Computed values

When C22H24O6S2 in No. 2 is calculated with r2SCAN+rVV10, the mean atoms-in-molecules (AIM) basin volume for C is 9.0 Å3, the mean atoms-in-molecules (AIM) basin volume for H is 6.0 Å3, the mean atoms-in-molecules (AIM) basin volume for O is 14.9 Å3 and the mean atoms-in-molecules (AIM) basin volume for S is 26.1 Å3.
We ran r2SCAN on Co5IrPt6 in No. 71 and found that its mean atoms-in-molecules (AIM) basin volume for Co is 10.0 Å3, its mean atoms-in-molecules (AIM) basin volume for Ir is 15.5 Å3 and its mean atoms-in-molecules (AIM) basin volume for Pt is 16.5 Å3.
We ran r2SCAN on CeRu4Sn6 in No. 121 and found that its mean atoms-in-molecules (AIM) basin volume for Ce is 21.6 Å3, its mean atoms-in-molecules (AIM) basin volume for Ru is 19.6 Å3 and its mean atoms-in-molecules (AIM) basin volume for Sn is 22.1 Å3.
When Ca2Zn6Al in No. 164 is calculated with r2SCAN, the mean atoms-in-molecules (AIM) basin volume for Ca is 14.1 Å3, the mean atoms-in-molecules (AIM) basin volume for Zn is 19.8 Å3 and the mean atoms-in-molecules (AIM) basin volume for Al is 19.4 Å3.
When Ag5SeO6 in No. 12 is calculated with r2SCAN, the mean atoms-in-molecules (AIM) basin volume for Ag is 17.0 Å3, the mean atoms-in-molecules (AIM) basin volume for Se is 6.7 Å3 and the mean atoms-in-molecules (AIM) basin volume for O is 10.7 Å3.
We ran r2SCAN on Ba3InRh2O9 in No. 194 and found that its mean atoms-in-molecules (AIM) basin volume for Ba is 22.4 Å3, its mean atoms-in-molecules (AIM) basin volume for In is 10.6 Å3, its mean atoms-in-molecules (AIM) basin volume for Rh is 10.1 Å3 and its mean atoms-in-molecules (AIM) basin volume for O is 12.6 Å3.
We ran r2SCAN+U on copper metaphosphate in No. 15 and found that its mean atoms-in-molecules (AIM) basin volume for Cu is 12.6 Å3, its mean atoms-in-molecules (AIM) basin volume for P is 2.9 Å3 and its mean atoms-in-molecules (AIM) basin volume for O is 16.8 Å3.
We ran r2SCAN on tilasite (CaMg(AsO4)F) and found that its mean atoms-in-molecules (AIM) basin volume for Ca is 12.0 Å3, its mean atoms-in-molecules (AIM) basin volume for Mg is 4.5 Å3, its mean atoms-in-molecules (AIM) basin volume for As is 7.5 Å3, its mean atoms-in-molecules (AIM) basin volume for O is 15.0 Å3 and its mean atoms-in-molecules (AIM) basin volume for F is 12.9 Å3.
When Na3MoO4Cl in No. 129 is calculated with r2SCAN, the mean atoms-in-molecules (AIM) basin volume for Na is 8.6 Å3, the mean atoms-in-molecules (AIM) basin volume for Mo is 11.3 Å3, the mean atoms-in-molecules (AIM) basin volume for O is 19.2 Å3 and the mean atoms-in-molecules (AIM) basin volume for Cl is 33.3 Å3.
We ran r2SCAN on YbRh in Pm-3m and found that its mean atoms-in-molecules (AIM) basin volume for Yb is 14.5 Å3 and its mean atoms-in-molecules (AIM) basin volume for Rh is 23.4 Å3.
We ran r2SCAN on GdMgPt in No. 189 and found that its mean atoms-in-molecules (AIM) basin volume for Gd is 18.8 Å3, its mean atoms-in-molecules (AIM) basin volume for Mg is 7.2 Å3 and its mean atoms-in-molecules (AIM) basin volume for Pt is 38.8 Å3.
We ran r2SCAN on Sr2NiAgSn4 in No. 38 and found that its mean atoms-in-molecules (AIM) basin volume for Sr is 20.5 Å3, its mean atoms-in-molecules (AIM) basin volume for Ni is 18.2 Å3, its mean atoms-in-molecules (AIM) basin volume for Ag is 25.1 Å3 and its mean atoms-in-molecules (AIM) basin volume for Sn is 31.1 Å3.
We ran r2SCAN on Cu2GaSeS2 in Cc and found that its mean atoms-in-molecules (AIM) basin volume for Cu is 13.7 Å3, its mean atoms-in-molecules (AIM) basin volume for Ga is 13.1 Å3, its mean atoms-in-molecules (AIM) basin volume for Se is 26.7 Å3 and its mean atoms-in-molecules (AIM) basin volume for S is 23.9 Å3.
When ZrMn4B2 in No. 65 is calculated with r2SCAN, the mean atoms-in-molecules (AIM) basin volume for Zr is 12.5 Å3, the mean atoms-in-molecules (AIM) basin volume for Mn is 11.7 Å3 and the mean atoms-in-molecules (AIM) basin volume for B is 11.1 Å3.
We ran r2SCAN+U on K2VF5·H2O in C2/c and found that its mean atoms-in-molecules (AIM) basin volume for K is 19.4 Å3, its mean atoms-in-molecules (AIM) basin volume for V is 7.8 Å3, its mean atoms-in-molecules (AIM) basin volume for O is 17.8 Å3, its mean atoms-in-molecules (AIM) basin volume for H is 1.5 Å3 and its mean atoms-in-molecules (AIM) basin volume for F is 16.2 Å3.
When Li2PuO4 in No. 62 is calculated with r2SCAN+U, the mean atoms-in-molecules (AIM) basin volume for Li is 3.1 Å3, the mean atoms-in-molecules (AIM) basin volume for Pu is 13.9 Å3 and the mean atoms-in-molecules (AIM) basin volume for O is 14.9 Å3.